Simulation summary

BaGeOF4 [Pbcm], F vacancy, site 8e at 0.32 0.58 0.52, in the growth that favours it most
functional: r²SCAN with HSE06 band edges
remark: further charges may be stable
formation energy with Fermi level at valence band top (charge +1): -2.49 eV
formation energy with Fermi level at valence band top (charge 0): 1.80 eV
formation energy with Fermi level at valence band top (charge -1): 5.75 eV

velikite (Cu₂HgSnS₄), tin-site manganese (Mn_{Sn}), under the most favorable growth conditions for the defect
functional: r²SCAN with HSE06 band edges
remark: further charges may be stable
formation energy with Fermi level at valence band top (charge -2): 2.16 eV

In2GeSe [I-42d], N on Se's site, in the growth that favours it most
functional: r²SCAN+rVV10 with HSE06 band edges
formation energy with Fermi level at valence band top (charge 0): 2.39 eV
formation energy with Fermi level at valence band top (charge -1): 2.43 eV

MgIn2S4 [Fd-3m], interstitial S, in the growth that favours it most
functional: r²SCAN with HSE06 band edges
remark: further charges may be stable
formation energy with Fermi level at valence band top (charge -2): 7.36 eV

LaPdSbO₆ [P312], oxygen-site nitrogen (N_{O}), in equilibrium with the competing phases the host would decompose into
functional: r²SCAN with HSE06 band edges
formation energy with Fermi level at valence band top (charge 0): 4.50 eV
formation energy with Fermi level at valence band top (charge -1): 7.00 eV

Mg₃ZnO₄ [P4̄3m], magnesium-site cobalt (Co_{Mg}), under the most favorable growth conditions for the defect
functional: r²SCAN with HSE06 band edges
remark: further charges may be stable
formation energy with Fermi level at valence band top (charge +2): -2.67 eV
formation energy with Fermi level at valence band top (charge +1): -2.10 eV
formation energy with Fermi level at valence band top (charge 0): 0.06 eV

TiSn₇O₁₆ [Immm], hydrogen at an interstitial site (Hᵢ), under the most favorable growth conditions for the defect
functional: r²SCAN with HSE06 band edges
remark: further charges may be stable
formation energy with Fermi level at valence band top (charge +1): -2.03 eV
formation energy with Fermi level at valence band top (charge 0): 0.78 eV

ZnIn₂SnP₄ [I4̄2m], tin-site iron (Fe_{Sn}), under the most favorable growth conditions for the defect
functional: r²SCAN with HSE06 band edges
formation energy with Fermi level at valence band top (charge +2): 2.43 eV
formation energy with Fermi level at valence band top (charge +1): 2.10 eV
formation energy with Fermi level at valence band top (charge 0): 2.08 eV
formation energy with Fermi level at valence band top (charge -1): 2.36 eV
formation energy with Fermi level at valence band top (charge -2): 3.76 eV
formation energy with Fermi level at valence band top (charge -3): 6.10 eV

Zn₂GeSiN₄ [I4̄], silicon vacancy (V_{Si}), in equilibrium with the competing phases the host would decompose into
functional: r²SCAN with HSE06 band edges
remark: further charges may be stable
formation energy with Fermi level at valence band top (charge -2): 13.16 eV
formation energy with Fermi level at valence band top (charge -3): 16.47 eV
formation energy with Fermi level at valence band top (charge -4): 20.21 eV

Cs₂LiScCl₆ [R3̄m], cesium-site barium (Ba_{Cs}), 6c position, (x, y, z) = (0, 0, 0.13), growth chemical potentials minimizing the defect's E_form
functional: r²SCAN+rVV10 with HSE06 band edges
remark: further charges may be stable
formation energy with Fermi level at valence band top (charge +1): -4.16 eV
formation energy with Fermi level at valence band top (charge 0): 0.08 eV

tilasite (CaMg(AsO₄)F), calcium vacancy (V_{Ca}), under the most favorable growth conditions for the defect
functional: r²SCAN with HSE06 band edges
formation energy with Fermi level at valence band top (charge +1): 3.43 eV
formation energy with Fermi level at valence band top (charge -1): 5.30 eV
formation energy with Fermi level at valence band top (charge -2): 7.63 eV

Ba₂Y₂O₅ [C2/m], oxygen vacancy (V_{O}), 2a site, fractional coordinates 0, 0, 0, growth limit where the defect forms most readily
functional: r²SCAN with HSE06 band edges
remark: further charges may be stable
formation energy with Fermi level at valence band top (charge +2): -5.59 eV
formation energy with Fermi level at valence band top (charge +1): -2.82 eV
formation energy with Fermi level at valence band top (charge 0): 0.96 eV

HfSnSi₂O₇ [C2], tin vacancy (V_{Sn}), under the most favorable growth conditions for the defect
functional: r²SCAN with HSE06 band edges
remark: further charges may be stable
formation energy with Fermi level at valence band top (charge 0): 1.34 eV
formation energy with Fermi level at valence band top (charge -1): 2.37 eV
formation energy with Fermi level at valence band top (charge -2): 3.81 eV

C15H10CdO6 [P2/c], H vacancy, site 4g at 0.47 0.07 0.1, in equilibrium with the phases into which the crystal would decompose
functional: r²SCAN+rVV10 with HSE06 band edges
formation energy with Fermi level at valence band top (charge +1): 1.98 eV
formation energy with Fermi level at valence band top (charge 0): 2.16 eV

Cu6As4S9 [P1], interstitial As, in the growth that favours it most
functional: r²SCAN with HSE06 band edges
remark: further charges may be stable
formation energy with Fermi level at valence band top (charge +3): 2.10 eV
formation energy with Fermi level at valence band top (charge +2): 2.30 eV
formation energy with Fermi level at valence band top (charge +1): 1.99 eV
formation energy with Fermi level at valence band top (charge -1): 2.15 eV

AgZn₂GaO₄ [I4̄2m], oxygen vacancy (V_{O}), in equilibrium with the competing phases the host would decompose into
functional: r²SCAN with HSE06 band edges
remark: further charges may be stable
formation energy with Fermi level at valence band top (charge +2): 0.81 eV
formation energy with Fermi level at valence band top (charge 0): 2.36 eV